Computed values

At the r2SCANh level, HfZn$_{8}$Cu$_{16}$Ge$_{7}$S$_{32}$ (P$\bar{4}$) shows a volume of 18.7 Å³/atom.
At the r2SCAN+rVV10 level, InPbI$_{3}$ (R$\bar{3}$) shows a volume of 44.6 Å³/atom.